{"compound": "HfZr₅N₆", "space_group": "P6̄m2, #187", "method": "PET-MAD-S 1.6 (machine-learned potential)", "stiffness matrix element C44 [GPa]": 143.2, "Voigt-Reuss-Hill Poisson ratio ν_VRH": 0.213, "speed of sound (longitudinal, polycrystalline) [km/s]": 7.450, "transverse wave speed c_T in a polycrystalline solid [km/s]": 4.497, "elastic-constant Debye temperature T_D [K]": 647.7}
{"compound": "WRh₅", "space_group": "Cmmm, #65", "method": "r2SCAN meta-GGA", "worst-axis ρ_0λ [×10⁻¹⁶ Ω m²]": 12.1}
{"compound": "NiIrZn", "space_group": "C2/m, #12", "method": "r2SCAN meta-GGA", "unscreened Drude plasma energy [eV]": 4.05, "lowest principal unscreened plasma frequency [eV]": 3.60, "first (lowest) plasmon energy [eV]": 16.03, "quasi-static Q_LSPR (−ε_1/ε_2) at 633 nm": 0.38, "fraction of incident sunlight absorbed by an opaque specimen [%]": 34, "T_lum (film thickness 10 nm) [%]": 20}
{"compound": "Ca₂CoIr", "space_group": "R3m, #160", "method": "r²SCAN+rVV10", "d ln M/d ln V": 0.18, "bulk modulus of elasticity [GPa]": 31.5}
{"compound": "Zn3SSeTe", "space_group": "Imm2", "method": "DFT (PBEsol)", "calculated direct band gap [eV]": 1.047}
{"compound": "CsRb3Hg2Pb2", "space_group": "Pm", "method": "r²SCAN shifted to the HSE06 gap + spin-orbit coupling", "calculated excess of the optical onset over the energy gap [eV]": 0.24, "E_onset (direct absorption, α = 10/μm) [eV]": 1.25, "α at 589 nm (direct transitions only) [per μm]": 66, "ideal PCE at 0.5 μm absorber thickness (direct transitions only) [%]": 12.9}
{"compound": "LaUO₂Cl₂", "space_group": "P4mm, #99", "method": "r²SCAN+U", "centroid of the La-projected phonon DOS [1/cm]": 137, "centroid of the U-projected phonon DOS [1/cm]": 100, "centroid of the O-projected phonon DOS [1/cm]": 365, "centroid of the Cl-projected phonon DOS [1/cm]": 158}
{"compound": "γ-TiAl", "system": "[001], [110] shear strain component = +3.6%", "method": "DFT (PBEsol)", "remark": "without LO-TO splitting", "highest Γ-point phonon frequency [1/cm]": 321}
{"compound": "CsNaSnBr6", "space_group": "P312", "method": "r²SCAN+rVV10", "n(Cs 5p) per atom summed over filled states": 6.0, "Cs 5p-band center vs. VBM (occupied states) [eV]": -6.50, "n(Sn 5s) per atom summed over filled states": 1.2, "Sn 5s-band center vs. VBM (occupied states) [eV]": -7.09, "n(Sn 5p) per atom summed over filled states": 1.9, "n(Br 4p) per atom summed over filled states": 5.5}
{"compound": "Fm-3m Ag(111) on P42/mnm TiO2(100)", "method": "r²SCAN+rVV10", "remark": "this method failed a lab check: work of separation", "interfacial work of separation [J/m^2]": 0.582}
{"compound": "Ca₂Zr₃O₈", "space_group": "C2/m, #12", "method": "r²SCAN, quasi-harmonic to first order", "α_V/3 at 300 K (r2SCAN) [ppm/K]": 7.6, "average linear thermal expansion coefficient from 300 to 1000 K calculated with r2SCAN [ppm/K]": 8.9, "mode-averaged Grüneisen parameter at 300 K calculated with the r²SCAN functional": 1.16, "thermal pressure coefficient αK_T at 300 K calculated with r²SCAN [MPa/K]": 2.61}
{"compound": "NiRh₂Te₄", "space_group": "C2/m, #12", "method": "r2SCAN meta-GGA", "d ln M/d ln V": 5.32, "bulk modulus of elasticity [GPa]": 75.0}
{"compound": "Ag₄Sb", "space_group": "I4/m, #87", "method": "r2SCAN meta-GGA", "reflectance at 450 nm [%]": 62, "reflectance at 550 nm [%]": 66, "reflectance at 633 nm [%]": 65, "reflectance at 650 nm [%]": 64}
{"compound": "ordered ScGa₀.₅Al₁.₅", "space_group": "Pmm2, #25", "method": "r2SCAN meta-GGA", "interband contribution to ε_2 at 0.5 eV": 23, "interband contribution to ε_2 at 0.75 eV": 26, "interband contribution to ε_2 at 1 eV": 29, "interband contribution to ε_2 at 1.25 eV": 28, "interband contribution to ε_2 at 1.5 eV": 28, "interband contribution to ε_2 at 2 eV": 19}
{"compound": "KNaCu₆S₄", "space_group": "C2/m, #12", "method": "r2SCAN meta-GGA", "r2SCAN-calculated ε_inf": 7.65}
{"compound": "FeCo₄Pd", "space_group": "P6/mmm, #191", "method": "rVV10", "E_f [eV per atom]": 0.08}
{"compound": "ordered In₀.₅Al₀.₅N", "space_group": "R3̄m, #166", "system": "ε_biax = -0.8% in the (112̄0) plane", "method": "DFT (PBEsol)", "cell volume per atom [Å³ per atom]": 10.3}
{"compound": "CuZn₂AlSe₄", "space_group": "I4̄2m, #121", "method": "r²SCAN+rVV10", "mass density [g/cm3]": 5.09, "formation energy ΔE_cp relative to the most competing phases [meV/atom]": 0, "cohesive energy (E_coh) [eV per atom]": 3.54}
{"compound": "TiAt2Br", "space_group": "Amm2", "method": "r²SCAN+rVV10", "cell volume per atom [Å³ per atom]": 35.6}
{"compound": "Li₄CoSnO₆", "space_group": "C2, #5", "method": "r²SCAN+U", "energy above the convex hull [meV/atom]": 19, "mass density [g/cm3]": 4.64, "formation energy with SOC [eV per atom]": -1.887}
{"compound": "FeCo (110)/BaH₂ (100) interface", "method": "r²SCAN+rVV10", "remark": "this method failed a lab check: work of separation", "interfacial work of separation [J/m^2]": 1.82}
{"compound": "Fe₂MoAl", "space_group": "Fm3̄m, #225", "method": "r²SCAN+DMFT at 600 K with a fixed double counting, paramagnetic", "DMFT gap in the paramagnetic phase [eV]": 0.0, "largest equal-time local moment along one axis in DMFT [Bohr magnetons]": 1.80, "long-lived local magnetic moment (DMFT) [Bohr magnetons]": 0.70}
{"compound": "CuNiSb", "space_group": "P4/nmm, #129", "method": "DFT-LDA", "electronic density of states near the Fermi level (within about 0.2 eV) [states/eV per atom]": 0.610}
{"compound": "Au₂Cu", "space_group": "Cmcm, #63", "method": "SevenNet-l3i5 (machine-learned potential)", "cell volume per atom [Å³ per atom]": 16.2}
{"compound": "Ti3Ge", "space_group": "I-4", "method": "r2SCAN meta-GGA", "net magnetization [μB/atom]": 0.00}
{"compound": "MoSI", "space_group": "F4̄3m, #216", "method": "r2SCAN meta-GGA", "Mo–S nearest-neighbor distance [Å]": 2.35, "Mo–I nearest-neighbor distance [Å]": 2.97}
{"compound": "RuRe₂O₆", "space_group": "Pbcn, #60", "system": "double counting: fixed, bands: r2scan, kelvin: 600", "method": "r²SCAN+DMFT at 600 K with a fixed double counting", "magnetic-ion character at the poorer band edge in DMFT, set to 0 if gapless or if a wide band determines the gap [%]": 0.00}
{"compound": "C₁₀H₁₄B₂Cl₄N₂O₄Pd", "space_group": "P1̄, #2", "method": "r²SCAN+rVV10", "n(Cl 3p) per atom summed over filled states": 5.5, "Cl 3p-band center vs. VBM (occupied states) [eV]": -1.97}
{"compound": "Ca₆Ag₅Sn", "space_group": "Immm, #71", "method": "r2SCAN meta-GGA", "Drude plasma frequency [eV]": 4.02, "√⟨v_F²⟩ [×10⁵ m/s]": 5.45, "ρ_0λ product [×10⁻¹⁶ Ω m²]": 17.8, "minimum unscreened plasma frequency [eV]": 3.75, "highest plasma frequency ω_p in any direction [eV]": 4.19, "resistivity × MFP along the best axis [×10⁻¹⁶ Ω m²]": 16.7}
{"compound": "CoCO₃", "space_group": "Pnma, #62", "system": "T = 600 K", "method": "r²SCAN+U", "median mean free path of heat carriers [nm]": 8.2, "median group speed of heat-conducting phonon modes [km/s]": 3.3, "τ_median of heat-conducting phonons [ps]": 2.0}
{"compound": "SrZn₂Si₂", "space_group": "P2₁/m, #11", "method": "r2SCAN meta-GGA", "worst-axis ρ_0λ [×10⁻¹⁶ Ω m²]": 137}
{"compound": "Ce₅Y₃N₈", "space_group": "R3̄m, #166", "method": "r2SCAN meta-GGA", "cell volume per atom [Å³ per atom]": 15.8}